formula & space group & case & functional & remark & result \\
\hline
1T-NbSe2 & P-3m1, trigonal & - & r²SCAN+rVV10 & - & nearest neighbours (Nb–Se) 2.60 Å \\
MnGa2MoO6 & C2/c & - & r²SCAN + SOC & - & orbital moments (spins along [0.29 0 1], Mo) -0.123 μB; orbital moments (spins along b, Mo) -0.071 μB \\
AuAgZr & P-6m2, hexagonal & - & r2SCAN & - & permittivity at 633 nm (ε1) -4.6; permittivity at 633 nm (ε2) 31 \\
BeZn4S5 & I-4m2, tetragonal & vacancy on the Be sublattice, in the growth limit that most favours this defect & r²SCAN with HSE06 band edges & - & formation energy with Fermi level in mid gap 0.33 eV \\
C20H18CdN8O10 & P-1, triclinic & - & r²SCAN+rVV10 & - & mean Bader basin volume (Cd) 14.7 Å³; mean Bader basin volume (C) 8.2 Å³; mean Bader basin volume (O) 17.0 Å³; mean Bader basin volume (N) 19.0 Å³; mean Bader basin volume (H) 4.1 Å³ \\
AuIrBa2Ge & P4/nmm, tetragonal & - & r2SCAN & - & mean interband ε2 from 800 to 2500 nm 25 \\
MnBiBr5 & C2/c, monoclinic & - & HSE06 & - & computed least direct gap 2.63 eV; computed band gap with spin-orbit coupling 1.98 eV \\
Co3NiHf8 & P4/mmm, tetragonal & +2.25% (001) biaxial strain & PBEsol & - & volume 17.4 Å³ per atom \\
Ta2ZrC & Cmmm, orthorhombic & +1% (001) biaxial strain & vdW-DF-cx & - & volume 16.2 Å³ per atom \\
CuZn2GaSe4 & I-4 & - & HSE06 & - & computed band gap 1.64 eV \\
PtRb2S2 & Immm, orthorhombic & - & r²SCAN and r²SCAN+rVV10 & - & static permittivity 7.8 \\
Ti3GeO8 & C222 & - & r²SCAN shifted to the HSE06 gap & - & onset of direct absorption at 1 per μm 4.20 eV; computed onset above band gap 0.24 eV; onset of direct absorption at 10 per μm 4.43 eV; direct absorption at 589 nm 0.00 per μm; efficiency of an ideal solar cell 0.5 μm thick by direct absorption 0.0 % \\
Y3Ru4Ga4 & I-43m & - & r2SCAN & - & permittivity at 633 nm (ε1) 1.6; permittivity at 633 nm (ε2) 14 \\
SrCa7Mn6Cr2O23 & P1 & - & HSE06 & - & computed least direct gap 1.67 eV \\
Co0.75Zr0.2P0.05 glass & - & - & r2SCAN & a learned potential made the glass; some cells are partly ordered & density 8.11 g/cm³ \\
IrLa2O6 & P21/c, monoclinic & - & r2SCAN & - & nearest neighbours (Ir–O) 1.92 Å; nearest neighbours (La–O) 2.42 Å \\